Simulation summary

a-Si-Al-O-N (cation ratio Si:Al = 76:24, N/(N+O) = 0.57) by r²SCAN+rVV10 (remark: a learned potential made the glass) → harmonic heat capacity at 100 K 0.192 J/g·K, harmonic heat capacity at 150 K 0.349 J/g·K, harmonic heat capacity at 200 K 0.491 J/g·K, harmonic heat capacity at 250 K 0.613 J/g·K, harmonic heat capacity at 300 K 0.716 J/g·K, harmonic heat capacity at 400 K 0.870 J/g·K